Simulation summary

1. BeCsCl$_3$ (C2/m, No. 12), (1 1 0)-oriented surface, 7.0 Å slab: r2SCAN meta-GGA surface ionization energy 6.7 eV
2. BiSn$_3$LiTe$_5$, film, in (11-20) orientation,, ~9 Å thick, indexed on the ordered crystal's axes: DFT (PBEsol) ionization energy 4.5 eV
3. ZrSeS2 (P21/m), (101) surface, ending in S over ZrS, Se and S, from the bulk band edges: HSE06 hybrid DFT surface ionization energy 5.5 eV
4. Ge2Sb2SeTe4 (Cm), (010) surface, 5.9 Å film: HSE06 hybrid DFT surface ionization energy 4.9 eV
5. W$_2$K$_4$OCl$_{10}$ (I4/mmm, No. 139), (1 1 4)-oriented surface, OCl$_2$ (out of OCl$_4$) termination above Cl, from the bulk band edges: r2SCAN+U+rVV10 surface ionization energy 6.0 eV
6. GeP, nanosheet, bilayer, one layer rotated by 180°, P directly above Ge: HLE17 ionization energy 6.6 eV
7. PF$_5$ (I4/m, No. 87), (1 0 0)-oriented surface, a half-occupied layer of F termination above F, from the bulk band edges: HSE06 hybrid DFT surface ionization energy 11.8 eV
8. AuAgP$_3$ (C2/m, No. 12), (1 1 1)-oriented surface, a half-occupied layer of Ag termination above P, from the bulk band edges: r2SCAN meta-GGA surface ionization energy 4.9 eV
9. Sc$_2$VO$_8$As (I-4m2, No. 119), (1 1 0)-oriented surface, 2 O termination above ScAs, from the bulk band edges: r2SCAN meta-GGA surface ionization energy 8.5 eV